Calculated properties

Crystal  Symmetry  Functional  Result
I2K2LiORb  I4mm  PBEsol  unit cell volume (14 atoms) 466.8 Å³
AuIn4  Ccce  PET-OMat-S (machine-learned potential)  unit cell volume 520.9 Å³; number of atoms in the cell 20
SbTeTh  P4/nmm  r2SCAN+rVV10  unit cell volume 179.6 Å³; number of atoms in the cell 6
AlInS6Si2  Cm  r2SCAN+D3(BJ)  unit-cell volume 416.1 Å³; number of formula units Z 2; volume per atom 20.80 Å³
silicon phosphide  P-3m1  rev-vdW-DF2  cell volume (4 atoms) 81.83 Å³
Cu8NO11  Fmm2  r2SCAN  cell volume 840.0 Å³; number of formula units Z 4
B3N2As  I-4m2  r2SCAN  conventional cell volume (12 atoms) 98.37 Å³
BeZn2SeTe2  P3m1  PBEsol  conventional cell volume (Z = 1) 144.6 Å³
Al4AsP3  P63mc  GFN1-xTB (tight binding)  volume of the unit cell 342.9 Å³; number of formula units Z 2
lutetium hafnate  C2/m  r2SCAN  unit-cell volume 343.2 Å³; number of atoms in the cell 22
Cu5HfSc4  P4/mmm  r2SCAN  unit cell volume (10 atoms) 169.2 Å³
molybdenum monocarbide  Cmcm  HSE12  cell volume V (Z = 4) 87.27 Å³; volume per atom 10.91 Å³
AgCu2Ni  P4/mmm  PBEsol  conventional cell volume (4 atoms) 49.84 Å³; volume per atom 12.46 Å³
CrN3WZr  P3m1  r2SCAN  unit cell volume (Z = 1) 61.10 Å³
RuCuGa2  Cmme  r2SCAN  volume of the unit cell 214.1 Å³; number of atoms in the cell 16
Ba4Ir5Cd  C2/m  r2SCAN  conventional cell volume (Z = 2) 509.4 Å³
Cd2MgTe4Zn  Amm2  PET-OMat-S (machine-learned potential)  cell volume 545.7 Å³; number of formula units Z 2
TlMgCl3  Pm-3m  r2SCAN+rVV10  unit-cell volume 120.5 Å³; number of formula units Z 1; volume per atom 24.11 Å³
CdLi3Rb3S6Zn2  F222  HSE06  unit cell volume (Z = 4) 1371 Å³; volume per atom 22.85 Å³
MgPdAs  F-43m  r2SCAN  unit cell volume 220.0 Å³; number of atoms in the cell 12; volume per atom 18.33 Å³
zinc-blende cadmium telluride  -  MS2  volume of the unit cell (8 atoms) 273.8 Å³; volume per atom 34.22 Å³
Al2YZn2  I4/mmm  r2SCAN  cell volume 181.4 Å³; number of atoms in the cell 10; volume per atom 18.14 Å³
BaCuGe  P63/mmc  PBEsol  conventional cell volume 150.0 Å³; number of atoms in the cell 6; volume per atom 25.00 Å³
Mo2TaW5  Pm  EAM (force field)  volume of the conventional unit cell (Z = 1) 128.6 Å³; volume per atom 16.07 Å³